Calculated properties

DFT-LDA run on RhNb [P4/mmm], ε_biax = -0.8% in the (100) plane finished: lowest zone-center optical phonon frequency (negative if imaginary) = 166.6 cm-1
r2SCAN meta-GGA run on AuPd4Sr2Sb3 [P-4m2] finished: ρλ along the worst axis = 27.3 ×10⁻¹⁶ Ω m²
r2SCAN meta-GGA run on B2 AlIr, (110) face, AlIr termination above AlIr finished: surface energy per unit area = 1.97 J/m2
HSE06 hybrid DFT run on HgNa2Cs2P2 [R-3m] finished: D_calc = 3.731 g/cm³, average nearest-neighbor distance = 2.903 Å, lattice constant a = 5.311 Å, unit-cell edge length c = 31.39 Å, d_avg (P site to first-shell neighbours) = 2.382 Å
RPBE run on NaAl(CO3)2 [R-3], compare: mixture finished: V0 (RPBE) = 10.74 Å³/atom, formation energy computed using the RPBE functional = -1.776 eV/atom
r2SCAN meta-GGA run on MnCr4 [I4/m] finished: magnitude of CQ(Mn) = 7.88 MHz, frequency of the uppermost Mn NQR line = 2.36 MHz
r2SCAN meta-GGA run on K2W3O9(TeO3) [P21/c] finished: E_hull = 0.0 meV per atom, E_coh = 5.61 eV/atom, D_calc = 5.79 g/cm³, heat of formation with spin-orbit effects included = -2.151 eV/atom
r²SCAN+rVV10 run on Ta16Ge8Ti6.7O69.3 glass (remark: a learned potential made the glass; this method failed its lab check; its conductivities tend to be low) finished: AF thermal conductivity at 100 K = 0.362 W/m·K, AF thermal conductivity at 150 K = 0.489 W/m·K, AF thermal conductivity at 200 K = 0.580 W/m·K, AF thermal conductivity at 250 K = 0.646 W/m·K, AF thermal conductivity at 400 K = 0.764 W/m·K, AF thermal conductivity at 500 K = 0.804 W/m·K